DFT results

According to SevenNet-0 (machine-learned potential), Al2BGaNSb3 in Amm2 has a cell volume V (Z = 2) of 345.2 Å³ and a volume per atom of 21.57 Å³.
According to PET-MAD-S 1.6 (machine-learned potential), HfMoN2 in P-6m2 has a cell volume V (Z = 1) of 42.41 Å³.
At the DFT-HSE06 level, BCo2SiY in I4mm shows a conventional cell volume (10 atoms) of 127.2 Å³.
At the DFT-PBEsol level, GaN2Ti7 in Fm-3m shows a cell volume V (40 atoms) of 550.0 Å³ and a volume per atom of 13.75 Å³.
At the EAM (force field) level, Al4Cu in I4/mmm shows a cell volume V (Z = 2) of 157.5 Å³ and a volume per atom of 15.75 Å³.
At the DFT-PBEsol level, Hg2SeTe5Zn4 in P3m1 shows a unit-cell volume (12 atoms) of 348.8 Å³.
According to DFT-r2SCAN, LiNa7 in P-6m2 has a unit-cell volume of 285.2 Å³, a number of formula units Z of 1 and a volume per atom of 35.65 Å³.
According to DFT-r2SCAN, LaCu6 in P21/c has a cell volume V (Z = 4) of 417.2 Å³ and a volume per atom of 14.90 Å³.